Calculated properties

[r2SCAN] Ta6VFe5 intermetallic in Cmmm, #65: plasma energy ħω_p = 3.66 eV, Fermi-surface rms average of vF = 3.16 ×10⁵ m/s, product of resistivity and mean free path = 12.7 ×10⁻¹⁶ Ω m², lowest free-carrier plasma energy = 3.52 eV, largest intraband plasma frequency = 3.73 eV, ρ × λ (best axis) = 12.0 ×10⁻¹⁶ Ω m²
[r2SCAN] CaAu4As (calcium gold arsenide) in F-43m, #216: plasma energy ħω_p = 3.39 eV, Fermi-surface rms average of vF = 4.87 ×10⁵ m/s, product of resistivity and mean free path = 21.2 ×10⁻¹⁶ Ω m²
[r2SCAN] PdZn in C2/m: plasma energy ħω_p = 6.96 eV, Fermi-surface rms average of vF = 10.2 ×10⁵ m/s, product of resistivity and mean free path = 10.7 ×10⁻¹⁶ Ω m², lowest free-carrier plasma energy = 5.99 eV, largest intraband plasma frequency = 8.11 eV, ρ × λ (best axis) = 8.15 ×10⁻¹⁶ Ω m²
[r2SCAN] YGa2Al in Cmcm: plasma energy ħω_p = 3.51 eV, Fermi-surface rms average of vF = 6.46 ×10⁵ m/s, product of resistivity and mean free path = 27.1 ×10⁻¹⁶ Ω m², lowest free-carrier plasma energy = 3.10 eV, largest intraband plasma frequency = 3.91 eV, ρ × λ (best axis) = 20.9 ×10⁻¹⁶ Ω m²
[r2SCAN] YHfPt intermetallic in Pnma, #62: plasma energy ħω_p = 2.44 eV, Fermi-surface rms average of vF = 2.77 ×10⁵ m/s, product of resistivity and mean free path = 25.9 ×10⁻¹⁶ Ω m², lowest free-carrier plasma energy = 2.33 eV, largest intraband plasma frequency = 2.54 eV, ρ × λ (best axis) = 23.6 ×10⁻¹⁶ Ω m²
[r2SCAN] ZrIr7 intermetallic in Fm-3m, #225: plasma energy ħω_p = 7.20 eV, Fermi-surface rms average of vF = 7.04 ×10⁵ m/s, product of resistivity and mean free path = 7.26 ×10⁻¹⁶ Ω m²
[r2SCAN] LaGaAl intermetallic in Pnma, #62: plasma energy ħω_p = 2.47 eV, Fermi-surface rms average of vF = 3.12 ×10⁵ m/s, product of resistivity and mean free path = 26.8 ×10⁻¹⁶ Ω m², lowest free-carrier plasma energy = 2.16 eV, largest intraband plasma frequency = 2.64 eV, ρ × λ (best axis) = 23.3 ×10⁻¹⁶ Ω m²
[r2SCAN] Ru2PdAl3 in Cmmm: plasma energy ħω_p = 4.87 eV, Fermi-surface rms average of vF = 7.91 ×10⁵ m/s, product of resistivity and mean free path = 16.8 ×10⁻¹⁶ Ω m², lowest free-carrier plasma energy = 4.10 eV, largest intraband plasma frequency = 5.52 eV, ρ × λ (best axis) = 13.4 ×10⁻¹⁶ Ω m²
[r2SCAN] YFe3Ge2 (yttrium iron germanide) in C2/m, #12: plasma energy ħω_p = 3.21 eV, Fermi-surface rms average of vF = 4.17 ×10⁵ m/s, product of resistivity and mean free path = 22.0 ×10⁻¹⁶ Ω m², lowest free-carrier plasma energy = 2.96 eV, largest intraband plasma frequency = 3.43 eV, ρ × λ (best axis) = 18.7 ×10⁻¹⁶ Ω m²
[r2SCAN] BaCuIn4 in Pmma: plasma energy ħω_p = 4.16 eV, Fermi-surface rms average of vF = 7.44 ×10⁵ m/s, product of resistivity and mean free path = 22.5 ×10⁻¹⁶ Ω m², lowest free-carrier plasma energy = 2.79 eV, largest intraband plasma frequency = 4.92 eV, ρ × λ (best axis) = 17.1 ×10⁻¹⁶ Ω m²
[r2SCAN] Ti6Mn5Au intermetallic in Immm, #71: plasma energy ħω_p = 4.58 eV, Fermi-surface rms average of vF = 3.68 ×10⁵ m/s, product of resistivity and mean free path = 10.2 ×10⁻¹⁶ Ω m², lowest free-carrier plasma energy = 4.34 eV, largest intraband plasma frequency = 5.02 eV, ρ × λ (best axis) = 8.56 ×10⁻¹⁶ Ω m²
[r2SCAN] La4Pt3 in R-3c: plasma energy ħω_p = 1.93 eV, Fermi-surface rms average of vF = 2.25 ×10⁵ m/s, product of resistivity and mean free path = 33.4 ×10⁻¹⁶ Ω m², lowest free-carrier plasma energy = 1.88 eV, largest intraband plasma frequency = 2.03 eV, ρ × λ (best axis) = 30.9 ×10⁻¹⁶ Ω m²
[r2SCAN] DyCoSi2 (dysprosium cobalt silicide) in Cmcm, #63: plasma energy ħω_p = 4.68 eV, Fermi-surface rms average of vF = 5.59 ×10⁵ m/s, product of resistivity and mean free path = 12.9 ×10⁻¹⁶ Ω m², lowest free-carrier plasma energy = 2.72 eV, largest intraband plasma frequency = 5.79 eV, ρ × λ (best axis) = 8.65 ×10⁻¹⁶ Ω m²
[r2SCAN+rVV10] HgAs2 (mercury arsenide) in C2/m, #12: plasma energy ħω_p = 2.43 eV, Fermi-surface rms average of vF = 7.35 ×10⁵ m/s, product of resistivity and mean free path = 65.6 ×10⁻¹⁶ Ω m², lowest free-carrier plasma energy = 1.86 eV, largest intraband plasma frequency = 3.25 eV, ρ × λ (best axis) = 39.4 ×10⁻¹⁶ Ω m²
[r2SCAN] Y2AlSn intermetallic in P21/m, #11: plasma energy ħω_p = 3.04 eV, Fermi-surface rms average of vF = 3.74 ×10⁵ m/s, product of resistivity and mean free path = 20.9 ×10⁻¹⁶ Ω m², lowest free-carrier plasma energy = 1.74 eV, largest intraband plasma frequency = 4.34 eV, ρ × λ (best axis) = 10.5 ×10⁻¹⁶ Ω m²
[r2SCAN] SrRu2O8 (strontium ruthenium oxide) in C2/c, #15: plasma energy ħω_p = 0.81 eV, Fermi-surface rms average of vF = 0.84 ×10⁵ m/s, product of resistivity and mean free path = 70.7 ×10⁻¹⁶ Ω m², lowest free-carrier plasma energy = 0.64 eV, largest intraband plasma frequency = 0.93 eV, ρ × λ (best axis) = 54.5 ×10⁻¹⁶ Ω m²
[r2SCAN] YbRhCu intermetallic in Imma, #74: plasma energy ħω_p = 2.93 eV, Fermi-surface rms average of vF = 1.74 ×10⁵ m/s, product of resistivity and mean free path = 12.8 ×10⁻¹⁶ Ω m², lowest free-carrier plasma energy = 2.56 eV, largest intraband plasma frequency = 3.52 eV, ρ × λ (best axis) = 10.5 ×10⁻¹⁶ Ω m²
[r2SCAN] Sr2Cu3AuSn4 intermetallic in P-4m2, #115: plasma energy ħω_p = 5.45 eV, Fermi-surface rms average of vF = 8.41 ×10⁵ m/s, product of resistivity and mean free path = 14.4 ×10⁻¹⁶ Ω m², lowest free-carrier plasma energy = 4.53 eV, largest intraband plasma frequency = 5.85 eV, ρ × λ (best axis) = 12.4 ×10⁻¹⁶ Ω m²
[r2SCAN+rVV10] K8SrPo6 in I-42m, #121: plasma energy ħω_p = 2.15 eV, Fermi-surface rms average of vF = 4.15 ×10⁵ m/s, product of resistivity and mean free path = 120 ×10⁻¹⁶ Ω m², lowest free-carrier plasma energy = 0.31 eV, largest intraband plasma frequency = 3.71 eV, ρ × λ (best axis) = 50.7 ×10⁻¹⁶ Ω m²
[r2SCAN] ZrAgAu6 in C2/m: plasma energy ħω_p = 4.48 eV, Fermi-surface rms average of vF = 5.94 ×10⁵ m/s, product of resistivity and mean free path = 15.8 ×10⁻¹⁶ Ω m², lowest free-carrier plasma energy = 4.14 eV, largest intraband plasma frequency = 4.77 eV, ρ × λ (best axis) = 14.5 ×10⁻¹⁶ Ω m²
[r2SCAN] Ti2CoIr2CuIn2 in P-4m2, #115: plasma energy ħω_p = 3.45 eV, Fermi-surface rms average of vF = 3.57 ×10⁵ m/s, product of resistivity and mean free path = 15.2 ×10⁻¹⁶ Ω m², lowest free-carrier plasma energy = 3.45 eV, largest intraband plasma frequency = 3.47 eV, ρ × λ (best axis) = 15.1 ×10⁻¹⁶ Ω m²
[r2SCAN] Sc4Rh3Au intermetallic in P4/mmm, #123: plasma energy ħω_p = 4.81 eV, Fermi-surface rms average of vF = 6.35 ×10⁵ m/s, product of resistivity and mean free path = 14.3 ×10⁻¹⁶ Ω m², lowest free-carrier plasma energy = 4.43 eV, largest intraband plasma frequency = 5.50 eV, ρ × λ (best axis) = 11.5 ×10⁻¹⁶ Ω m²
[r2SCAN] Cr2Rh6Pd in C2/m: plasma energy ħω_p = 4.49 eV, Fermi-surface rms average of vF = 3.41 ×10⁵ m/s, product of resistivity and mean free path = 9.36 ×10⁻¹⁶ Ω m², lowest free-carrier plasma energy = 4.21 eV, largest intraband plasma frequency = 4.74 eV, ρ × λ (best axis) = 8.88 ×10⁻¹⁶ Ω m²
[r2SCAN] Ca2Pd3PtSi4 in P-4m2: plasma energy ħω_p = 5.20 eV, Fermi-surface rms average of vF = 6.65 ×10⁵ m/s, product of resistivity and mean free path = 12.5 ×10⁻¹⁶ Ω m², lowest free-carrier plasma energy = 3.64 eV, largest intraband plasma frequency = 5.83 eV, ρ × λ (best axis) = 9.66 ×10⁻¹⁶ Ω m²